Calculated properties

orthorhombic Ni2O7S [No. 31] was studied in HSE06, where its calculated bandgap energy equals 4.0 eV.
Within HSE06, monoclinic ThCu2Ba2Te5 [No. 12] is found to have a calculated bandgap energy of 0.7 eV.
VNb2Mo5 [I4/mmm] was studied in PBEsol, where its calculated bandgap energy equals 0.0 eV.
Within r²SCAN, YMgPdZn [F-43m] is found to have a calculated bandgap energy of 0.0 eV.